Calculated properties

crystal; space group; method; result
MgGeO2; No. 15; r2SCAN+U; net magnetic moment μ 0.00 μB per atom
MoNiSi; No. 62; r2SCAN, for the best-conducting or the mean polarisation; lowest plasmon excitation energy (polarization-averaged or polarized along the best-conducting direction) 23.64 eV